Simulation summary

| Formula | Space group | Case | Theory | Remark | Energy of defect formation with the Fermi level at the gap centre [eV] |
|---|---|---|---|---|---|
| Rh2O3(II)-type gallium oxide | - | point defect N_O, site 8d at 0.15 0.39 0.4, in the growth that favours it most | r2SCAN with HSE06 band edges | further charges may be stable | 3.10 |
| AgAl3As2Te2 | P-4m2 | Ni on Al's site, site 1d at 0 0 0.5, in the growth that favours it most | r2SCAN+rVV10 with HSE06 band edges | further charges may be stable | 1.01 |
| AgCuHgSiSe4 | #82 | point defect N_Se, in the growth that favours it most | r2SCAN with HSE06 band edges | - | 3.26 |
| PtIn6Ge2O9 | #225 | point defect V_In, in the growth that favours it most | r2SCAN with HSE06 band edges | - | 2.08 |
| chalcopyrite MgSiAs2 | I-42d | Nd on Mg's site, in the growth that favours it most | r2SCAN with HSE06 band edges | - | 2.00 |
| Sr4Hf3SnO12 | #2 | point defect La_Sr, site 2i at 0.5 0.03 0.25, in the growth that favours it most | r2SCAN with HSE06 band edges | - | -0.24 |
| BaLa2O4 | Pnma | Zr on La's site, site 4c at 0.07 0.25 0.89, in the growth that favours it most | r2SCAN with HSE06 band edges | further charges may be stable | -0.82 |
| Bi7Nb3O18 | #1 | point defect V_O, site 1a at 0.31 0.47 0.93, in the growth that favours it most | r2SCAN with HSE06 band edges | further charges may be stable | -0.27 |
| hexagonal yttrium hydroxide | #176 | point defect V_O, in the growth that favours it most | r2SCAN with HSE06 band edges | further charges may be stable | 2.02 |
| LaOS | #64 | point defect Cl_O, in the growth that favours it most | r2SCAN with HSE06 band edges | further charges may be stable | 2.85 |
| GaAlO3 | R32 | O vacancy, site 9e at 0.71 0 0.5, in the growth that favours it most | r2SCAN with HSE06 band edges | - | 1.87 |
| CsTmZnSe3 | #63 | point defect Cs_Tm, in the growth that favours it most | r2SCAN+rVV10 with HSE06 band edges | further charges may be stable | 1.82 |